Simulation summary

formula; space group; theory; result
Sr2Pd6PTe; Pmmn; r²SCAN; "electrons per atom (filled shells, Te 5p) 4.5; band centre from the Fermi level (filled shells, Te 5p) -4.52 eV"
Ti3Ir3Ge2Si; P-62m; r²SCAN; "electrons per atom (filled shells, Ge 4p) 3.2; band centre from the Fermi level (filled shells, Ge 4p) -4.15 eV; electrons per atom (filled shells, Si 3p) 3.0; band centre from the Fermi level (filled shells, Si 3p) -4.91 eV"
Hf4SiC2; Cmcm; r²SCAN; "electrons per atom (filled shells, Hf 5d) 3.0; band centre from the Fermi level (filled shells, Hf 5d) -2.85 eV; electrons per atom (filled shells, Si 3p) 3.0; band centre from the Fermi level (filled shells, Si 3p) -3.06 eV; electrons per atom (filled shells, C 2p) 3.3; band centre from the Fermi level (filled shells, C 2p) -3.31 eV"
LaMg6Ge2; P4/mmm; r²SCAN; "electrons per atom (filled shells, Ge 4p) 3.6; band centre from the Fermi level (filled shells, Ge 4p) -2.74 eV"
Sc3NiZn2; P4/mmm; r²SCAN; "electrons per atom (filled shells, Sc 3d) 2.1; band centre from the Fermi level (filled shells, Sc 3d) -1.76 eV; electrons per atom (filled shells, Ni 3d) 8.9; band centre from the Fermi level (filled shells, Ni 3d) -2.09 eV; electrons per atom (filled shells, Zn 3d) 9.9; band centre from the Fermi level (filled shells, Zn 3d) -7.25 eV"
ordered MgSe0.75S0.25; Pm-3m; r²SCAN; "electrons per atom (filled shells, Se 4p) 5.4; band centre from the valence band top (filled shells, Se 4p) -2.11 eV; electrons per atom (filled shells, S 3p) 5.4; band centre from the valence band top (filled shells, S 3p) -1.98 eV"
YCu4Au; F-43m; r²SCAN; "electrons per atom (filled shells, Y 4d) 2.5; band centre from the Fermi level (filled shells, Y 4d) -2.86 eV; electrons per atom (filled shells, Cu 3d) 9.8; band centre from the Fermi level (filled shells, Cu 3d) -3.03 eV; electrons per atom (filled shells, Au 5d) 9.6; band centre from the Fermi level (filled shells, Au 5d) -4.83 eV"
CaSeF6; R-3; r²SCAN; "electrons per atom (filled shells, Se 4p) 1.6; band centre from the valence band top (filled shells, Se 4p) -6.33 eV; electrons per atom (filled shells, F 2p) 5.5; band centre from the valence band top (filled shells, F 2p) -3.23 eV"